Calculated properties

Within HSE06, Mo4AlPt3 (space group Amm2, #38) is found to have a unit cell volume of 239.3 Å³ and a number of formula units Z of 2.